Calculated properties

r2SCAN+D3(BJ) gives W2MoS6 (Cm) a cell volume V (18 atoms) of 322.4 Å³.
r2SCAN+U predicts that K$_3$Tl$_3$NiF$_8$ (#166) has a cell volume V (hexagonal axes, 45 atoms) of 896.9 Å³.
r²SCAN predicts that WBe$_8$Si$_7$As$_{12}$P$_4$ (#1) has a unit cell volume of 594.6 Å³ and a number of atoms in the cell of 32.
MACE-MPA-0+D3(BJ) (machine-learned potential) predicts that NaH2OCl (Cmcm) has a volume of the unit cell of 563.1 Å³, a number of atoms in the cell of 40 and a volume per atom of 14.08 Å³.